Computed values

compound; space group; theory; result
Mn6O5F7; Amm2; r²SCAN+U; "Mn 3d partial density of states at the Fermi level per eV per Mn atom 0.21; O 2p partial density of states at the Fermi level per eV per O atom 0.093; F 2p partial density of states at the Fermi level per eV per F atom 0.025"
triclinic N8 Zr7; #2; r2SCAN meta-GGA; "Zr 4d partial density of states at the Fermi level per eV per Zr atom 0.38; N 2p partial density of states at the Fermi level per eV per N atom 0.084"
rhombohedral N1 O1 Zr6; #155; r2SCAN meta-GGA; "Zr 4d partial density of states at the Fermi level per eV per Zr atom 0.86; O 2p partial density of states at the Fermi level per eV per O atom 0.042; N 2p partial density of states at the Fermi level per eV per N atom 0.084"
trigonal C1 Mo1 Ta1; #156; r2SCAN meta-GGA; "Ta 5d partial density of states at the Fermi level per eV per Ta atom 0.38; Mo 4d partial density of states at the Fermi level per eV per Mo atom 0.57; C 2p partial density of states at the Fermi level per eV per C atom 0.058"
orthorhombic Ba1 Rh2 Sn2; #70; r2SCAN meta-GGA; "Ba 5d partial density of states at the Fermi level per eV per Ba atom 0.42; Rh 4d partial density of states at the Fermi level per eV per Rh atom 0.80; Sn 5s partial density of states at the Fermi level per eV per Sn atom 0.045; Sn 5p partial density of states at the Fermi level per eV per Sn atom 0.50"
Ca3Au2Sn2; C2/m; r2SCAN meta-GGA; "Ca 3d partial density of states at the Fermi level per eV per Ca atom 0.24; Au 5d partial density of states at the Fermi level per eV per Au atom 0.042; Sn 5s partial density of states at the Fermi level per eV per Sn atom 0.016; Sn 5p partial density of states at the Fermi level per eV per Sn atom 0.42"
Y2Hf5Ir3; Cmc21; r2SCAN meta-GGA; "Y 4d partial density of states at the Fermi level per eV per Y atom 0.93; Hf 5d partial density of states at the Fermi level per eV per Hf atom 0.79; Ir 5d partial density of states at the Fermi level per eV per Ir atom 0.21"
rhombohedral Al1 Cu1 Sr2 Zn6; #166; r2SCAN meta-GGA; "Sr 4d partial density of states at the Fermi level per eV per Sr atom 0.82; Cu 3d partial density of states at the Fermi level per eV per Cu atom 0.077; Zn 3d partial density of states at the Fermi level per eV per Zn atom 0.010; Al 3p partial density of states at the Fermi level per eV per Al atom 0.54"
monoclinic Eu1 Na1 O2; #15; r2SCAN meta-GGA; "Eu 5d partial density of states at the Fermi level per eV per Eu atom 0.002; Eu 4f partial density of states at the Fermi level per eV per Eu atom 0.19; O 2p partial density of states at the Fermi level per eV per O atom 0.017"
rhombohedral Bi1 In2 Te1; #166; r²SCAN+rVV10; "In 5s partial density of states at the Fermi level per eV per In atom 0.14; In 5p partial density of states at the Fermi level per eV per In atom 0.18; Bi 6s partial density of states at the Fermi level per eV per Bi atom 0.011; Bi 6p partial density of states at the Fermi level per eV per Bi atom 0.57; Te 5s partial density of states at the Fermi level per eV per Te atom 0.020; Te 5p partial density of states at the Fermi level per eV per Te atom 0.15"
Y2ScRhAl3Ge2; Amm2; r2SCAN meta-GGA; "Y 4d partial density of states at the Fermi level per eV per Y atom 0.44; Sc 3d partial density of states at the Fermi level per eV per Sc atom 0.55; Rh 4d partial density of states at the Fermi level per eV per Rh atom 0.26; Al 3p partial density of states at the Fermi level per eV per Al atom 0.16; Ge 4s partial density of states at the Fermi level per eV per Ge atom 0.011; Ge 4p partial density of states at the Fermi level per eV per Ge atom 0.076"
Cr4SnTe8; R-3m; r²SCAN+rVV10; "Cr 3d partial density of states at the Fermi level per eV per Cr atom 0.23; Sn 5s partial density of states at the Fermi level per eV per Sn atom 0.17; Sn 5p partial density of states at the Fermi level per eV per Sn atom 0.12; Te 5s partial density of states at the Fermi level per eV per Te atom 0.010; Te 5p partial density of states at the Fermi level per eV per Te atom 0.41"
monoclinic Co3 Dy2 Ge5; #15; r2SCAN meta-GGA; "Dy 5d partial density of states at the Fermi level per eV per Dy atom 0.43; Co 3d partial density of states at the Fermi level per eV per Co atom 0.74; Ge 4s partial density of states at the Fermi level per eV per Ge atom 0.023; Ge 4p partial density of states at the Fermi level per eV per Ge atom 0.21"
tetragonal Ga3 Ir4 La2 Zr1; #115; r2SCAN meta-GGA; "La 5d partial density of states at the Fermi level per eV per La atom 0.58; La 4f partial density of states at the Fermi level per eV per La atom 0.073; Zr 4d partial density of states at the Fermi level per eV per Zr atom 0.71; Ir 5d partial density of states at the Fermi level per eV per Ir atom 0.33; Ga 4s partial density of states at the Fermi level per eV per Ga atom 0.058; Ga 4p partial density of states at the Fermi level per eV per Ga atom 0.38"
tetragonal Nb1 Pt2 Zn1; #123; r2SCAN meta-GGA; "Nb 4d partial density of states at the Fermi level per eV per Nb atom 0.71; Pt 5d partial density of states at the Fermi level per eV per Pt atom 0.20; Zn 3d partial density of states at the Fermi level per eV per Zn atom 0.006"
triclinic Ag5 Te4; #2; r2SCAN meta-GGA; "Ag 4d partial density of states at the Fermi level per eV per Ag atom 0.075; Te 5s partial density of states at the Fermi level per eV per Te atom 0.007; Te 5p partial density of states at the Fermi level per eV per Te atom 0.52"
monoclinic Bi1 In16 Sn12; #8; r2SCAN meta-GGA; "In 5s partial density of states at the Fermi level per eV per In atom 0.11; In 5p partial density of states at the Fermi level per eV per In atom 0.28; Sn 5s partial density of states at the Fermi level per eV per Sn atom 0.069; Sn 5p partial density of states at the Fermi level per eV per Sn atom 0.38; Bi 6s partial density of states at the Fermi level per eV per Bi atom 0.045; Bi 6p partial density of states at the Fermi level per eV per Bi atom 0.35"
tetragonal Ir2 La1 Mg4; #136; r2SCAN meta-GGA; "La 5d partial density of states at the Fermi level per eV per La atom 0.44; La 4f partial density of states at the Fermi level per eV per La atom 0.063; Ir 5d partial density of states at the Fermi level per eV per Ir atom 0.24"
SrSc4Mg5; P4/mmm; r2SCAN meta-GGA; "Sr 4d partial density of states at the Fermi level per eV per Sr atom 1.11; Sc 3d partial density of states at the Fermi level per eV per Sc atom 1.30"
hexagonal C2 Ta3 Zn1; #194; r2SCAN meta-GGA; "Ta 5d partial density of states at the Fermi level per eV per Ta atom 0.61; Zn 3d partial density of states at the Fermi level per eV per Zn atom 0.026; C 2p partial density of states at the Fermi level per eV per C atom 0.14"
orthorhombic Ag4 Ge1 Te4; #63; r²SCAN+rVV10; "Ag 4d partial density of states at the Fermi level per eV per Ag atom 0.018; Ge 4s partial density of states at the Fermi level per eV per Ge atom 0.016; Ge 4p partial density of states at the Fermi level per eV per Ge atom 0.009; Te 5s partial density of states at the Fermi level per eV per Te atom 0.002; Te 5p partial density of states at the Fermi level per eV per Te atom 0.089"
cubic Ir1 Ta3; #223; r2SCAN meta-GGA; "Ta 5d partial density of states at the Fermi level per eV per Ta atom 0.28; Ir 5d partial density of states at the Fermi level per eV per Ir atom 0.20"
Mg2Ir2Sn; Immm; r2SCAN meta-GGA; "Ir 5d partial density of states at the Fermi level per eV per Ir atom 0.59; Sn 5s partial density of states at the Fermi level per eV per Sn atom 0.074; Sn 5p partial density of states at the Fermi level per eV per Sn atom 0.35"
La3SnAs; Pnma; r²SCAN+rVV10; "La 5d partial density of states at the Fermi level per eV per La atom 0.92; La 4f partial density of states at the Fermi level per eV per La atom 0.062; Sn 5s partial density of states at the Fermi level per eV per Sn atom 0.006; Sn 5p partial density of states at the Fermi level per eV per Sn atom 0.11; As 4s partial density of states at the Fermi level per eV per As atom 0.011; As 4p partial density of states at the Fermi level per eV per As atom 0.078"